Computed values

In$_{3}$LuC$_{6}$N$_{12}$ [#146] was studied in PBEsol, where its longitudinal wave velocity of the polycrystalline aggregate equals 5.434 km/s, its aggregate shear-wave velocity V$_{S}$ equals 2.680 km/s and its θ$_{D}$ from the mean sound velocity equals 368.5 K. K2HfNbO6 [Fm-3m] was studied in PET-OMAD-S (machine-learned potential), where its longitudinal wave velocity of the polycrystalline aggregate equals 7.092 km/s, its aggregate shear-wave velocity V$_{S}$ equals 4.006 km/s and its θ$_{D}$ from the mean sound velocity equals 559.0 K. Zn$_{3}$Rh$_{3}$Ir$_{3}$V$_{2}$Ta [#44] was studied in PBEsol, where its longitudinal wave velocity of the polycrystalline aggregate equals 5.297 km/s, its aggregate shear-wave velocity V$_{S}$ equals 2.670 km/s and its θ$_{D}$ from the mean sound velocity equals 372.6 K. Within PBEsol, LiCd2InTeSe3 [#8] is found to have a longitudinal wave velocity of the polycrystalline aggregate of 3.297 km/s, an aggregate shear-wave velocity V$_{S}$ of 1.625 km/s and a θ$_{D}$ from the mean sound velocity of 178.0 K. PdPt$_{3}$Fe$_{4}$ [#47] was studied in PBEsol, where its longitudinal wave velocity of the polycrystalline aggregate equals 5.058 km/s, its aggregate shear-wave velocity V$_{S}$ equals 2.724 km/s and its θ$_{D}$ from the mean sound velocity equals 381.5 K. Within PET-OMat-S (machine-learned potential), GaLaInCa [#216] is found to have a longitudinal wave velocity of the polycrystalline aggregate of 3.420 km/s, an aggregate shear-wave velocity V$_{S}$ of 1.774 km/s and a θ$_{D}$ from the mean sound velocity of 194.2 K. Within MACE-MPA-0 (machine-learned potential), Ba3SnO5 [P-43m] (remark: doubtful: the cell is unstable against strain in DFT) is found to have a longitudinal wave velocity of the polycrystalline aggregate of 3.619 km/s, an aggregate shear-wave velocity V$_{S}$ of 0.714 km/s and a θ$_{D}$ from the mean sound velocity of 87.55 K. AlGa$_{2}$In$_{2}$As$_{2}$Sb$_{3}$ [#8] was studied in PBEsol, where its longitudinal wave velocity of the polycrystalline aggregate equals 4.128 km/s, its aggregate shear-wave velocity V$_{S}$ equals 2.315 km/s and its θ$_{D}$ from the mean sound velocity equals 251.7 K. Within PET-MAD-S 1.6 (machine-learned potential), Cu$_{7}$Rh [#225] is found to have a longitudinal wave velocity of the polycrystalline aggregate of 4.929 km/s, an aggregate shear-wave velocity V$_{S}$ of 2.531 km/s and a θ$_{D}$ from the mean sound velocity of 370.0 K. VCo3Te4 [P-43m] was studied in HSE06, where its longitudinal wave velocity of the polycrystalline aggregate equals 3.037 km/s, its aggregate shear-wave velocity V$_{S}$ equals 1.449 km/s and its θ$_{D}$ from the mean sound velocity equals 174.6 K. Within PET-OMat-S (machine-learned potential), half-Heusler GaPtTa is found to have a longitudinal wave velocity of the polycrystalline aggregate of 4.322 km/s, an aggregate shear-wave velocity V$_{S}$ of 2.153 km/s and a θ$_{D}$ from the mean sound velocity of 271.7 K.